C9H6O8Pb2 [P-1] / r2SCAN+rVV10 / hole mass (at 15° from the normal to the bc plane) 3.6 m_e / hole mass (at 14° from [1−1−1]) 5.7 m_e / hole mass (at 11° from [01−1]) 28 m_e
Rb2SbF5 [Cmcm] / DFT-r2SCAN / hole mass (along c) 6.2 m_e / hole mass (along b) 14 m_e / hole mass (along a) 44 m_e
LaSrSe2F [P4/nmm] / r2SCAN+rVV10 / hole mass (in the ab plane) 1.0 m_e
C12H5N5O2S6 [P-1] / r2SCAN+rVV10 / hole mass (at 9° from the normal to the ab plane) 2.6 m_e / hole mass (at 18° from the normal to the ac plane) 7.3 m_e / hole mass (at 19° from a) 25 m_e
SrNa4As2 [R-3m] / r2SCAN+rVV10 / hole mass (in the ab plane) 2.0 m_e / hole mass (along c) 0.33 m_e
NbHS2 [R3m] / r2SCAN+rVV10 / hole mass (in the ab plane) 0.76 m_e / hole mass (along c) 1.9 m_e
Gd5As2O10Cl [C2/m] / DFT-r2SCAN / hole mass (at 13° from [10−1]) 3.9 m_e / hole mass (at 7° from [101]) 6.6 m_e / hole mass (along b) 11 m_e
Al9Si2O19B [Cm] / DFT-r2SCAN / hole mass (along c) 5.3 m_e / hole mass (along b) 11 m_e
C4H6AgN3O5 [Pnma] / r2SCAN+rVV10 / hole mass (along c) 5.3 m_e / hole mass (along a) 7.2 m_e
C12H16Br2O2 [P-1] / r2SCAN+rVV10 / hole mass (at 13° from [111]) 5.3 m_e / hole mass (at 17° from the normal to the ab plane) 17 m_e / hole mass (at 14° from [1−10]) 18 m_e
GaMg2CuSe4 [I-42m] / DFT-r2SCAN / hole mass (in the ab plane) 1.8 m_e / hole mass (along c) 1.7 m_e
NiVF6 [P-1] / r2SCAN+U / hole mass (at 18° from [1−1−1]) 14 m_e / hole mass (at 18° from a) 20 m_e / hole mass (at 10° from [01−1]) 36 m_e
FeBa3N3 [P63/m] / DFT-r2SCAN / hole mass (in the ab plane) 0.18 m_e / hole mass (along c) 0.59 m_e
GaRbH2AsO4F3 [C2/c] / DFT-r2SCAN / hole mass (at 6° from a) 11 m_e / hole mass (along b) 15 m_e / hole mass (at 6° from the normal to the ab plane) 18 m_e
CsPdTc2O8 [C2/m] / DFT-r2SCAN / hole mass (along b) 1.1 m_e / hole mass (at 5° from a) 9.7 m_e